Computed values

compound, symmetry, functional, net magnetic moment [μB per formula unit]
trigonal LiP₂S₆Y, "P3̄1c, #163", r²SCAN+D4, 0.00
orthorhombic GeTe₃, "Pmm2, #25", HSEsol, 0.00